With rev-vdW-DF2, we obtain for MoVSe4 (P-6m2) a unit cell volume of 121.6 Å³ and a number of atoms in the cell of 6.
With DFT-r2SCAN, we obtain for NaPd2P (R-3m) a unit cell volume (hexagonal axes, Z = 3) of 225.4 Å³.
Calculations on Fe2Co3Au3 (Pmmm) with PET-OMat-S (machine-learned potential) yield a unit cell volume (8 atoms) of 111.0 Å³ and a volume per atom of 13.88 Å³.
With DFT-PBEsol, we obtain for chalcopyrite-type LiPN2 a unit cell volume (Z = 4) of 148.7 Å³.
Calculations on ScWCu2C (C2/m) with DFT-r2SCAN yield a unit cell volume (Z = 32) of 2109 Å³.
Calculations on Cs3RbPb4Br12 (Im-3m) with DFT-HSE06 yield a unit cell volume (40 atoms) of 1690 Å³.
With DFT-PBEsol, we obtain for zircon-type lutetium arsenate a unit cell volume of 304.0 Å³ and a number of formula units Z of 4.
Calculations on CsAgHgSe2 (I-4m2) with DFT-PBEsol (remark: doubtful: it relaxed to a cell whose proportions differ from the given one's by over 8%) yield a unit cell volume (Z = 2) of 277.5 Å³.
Calculations on Mg5MnV2O8 (Pm) with r2SCAN+U yield a unit cell volume (16 atoms) of 155.2 Å³ and a volume per atom of 9.700 Å³.
Calculations on Sc4FeRh (C2/c) with DFT-r2SCAN yield a unit cell volume (24 atoms) of 478.8 Å³.
Calculations on Cd3SSe2 (Cc) with M06-SX yield a unit cell volume (24 atoms) of 659.3 Å³ and a volume per atom of 27.47 Å³.
Calculations on RbAcTe2 (P63/mmc) with DFT-PBEsol yield a unit cell volume (Z = 2) of 336.5 Å³.